DFT results

1. Mg4V3O7 [I4/mmm]: r²SCAN+U net magnetic moment 0.00 μB per formula unit
2. B₄CeV [#191]: r²SCAN total spin moment per formula unit 0.00 μB
3. YPt2Ni3 [P6/mmm]: r²SCAN+rVV10 net magnetic moment per formula unit 1.97 μB
4. LaNi8P2 [C2/m]: r²SCAN magnetic moment 0.00 μB/formula unit
5. As₃Hg₂Mo₂PSe₄ [#6]: r²SCAN+rVV10 total magnetic moment per formula unit 0.00 μB
6. Cu₃S₄Sn [#121]: HSE net moment per formula unit 0.00 μB
7. Mo2Tc [I4/mmm]: r²SCAN+rVV10 net magnetic moment 0.00 μB per formula unit
8. Cs2CdTiMo4O16 [P-1]: r²SCAN total spin moment 0.00 μB per formula unit
9. zinc blende indium antimonide: r²SCAN+rVV10 net magnetic moment per formula unit 0.00 μB
10. Hg₂LuNaO₄ [#12]: GGA-PBEsol magnetic moment 0.00 μB/formula unit
11. LuMgTl [#189]: r²SCAN magnetic moment per formula unit 0.00 μB
12. Co₂Mo [#71]: BLYP (remark: another spin order may be lower) total spin moment 1.02 μB per formula unit
13. Be₃CdSe₄ [#4]: HSEsol magnetic moment 0.00 μB/formula unit
14. LuPaRh₂ [#31]: r²SCAN total magnetic moment per formula unit 0.00 μB
15. TaPt3 [Pm-3m]: r²SCAN magnetic moment 0.00 μB/formula unit
16. NbPd₃Zr₄ [#123]: r²SCAN total magnetic moment per formula unit 0.00 μB
17. MnCo5 [P-62m]: LDA (VWN) (remark: doubtful: the run may have ended in a false, metastable or unconverged electronic or spin state) magnetic moment 0.00 μB/formula unit
18. CrSe₈V₃ [#164]: BEEF-vdW (remark: another spin order may be lower) magnetic moment 5.26 μB/formula unit
19. Cu₃Mg₂Y₃ [#193]: r²SCAN (remark: the magnetic order is undecided) magnetic moment per formula unit 0.31 μB
20. Ni7Al [I4/mmm]: MS-B86bl total magnetic moment per formula unit 3.53 μB
21. trititanium pentoxide (Ti₃O₅) [#14]: r²SCAN+U magnetic moment 1.00 μB per formula unit
22. Ir₃Si₅U₂ [#72]: r²SCAN net moment 0.00 μB per formula unit
23. AgNb₃S₈V [#160]: r²SCAN+rVV10 net moment 2.00 μB/formula unit
24. CoO₅PaPb [#15]: r²SCAN+U magnetic moment 0.00 μB/formula unit
25. SrIr2 [P63/mmc]: r²SCAN net magnetic moment 0.00 μB/formula unit
26. K₂O₁₂Sc₃TlZn₆ [#12]: r²SCAN magnetic moment per formula unit 0.00 μB
27. rhombohedral antimony telluride [#166]: r²SCAN+D4 magnetic moment per formula unit 0.00 μB
28. Co₈NiRh₂ [#12]: HSE (remark: another spin order may be lower) net magnetic moment per formula unit 18.47 μB
29. tetragonal AgTe₂Tm: r²SCAN0 (remark: 4f moments left out) total spin moment 0.00 μB/formula unit
30. dimanganese boride (Mn₂B) [#140]: GGA-PBE magnetic moment per formula unit 0.00 μB
31. Ag₂InKSb₂ [#11]: GGA-PBE net moment 0.00 μB per formula unit
32. tetraindium tritelluride (In₄Te₃) [#58]: r²SCAN+rVV10 net moment per formula unit 0.00 μB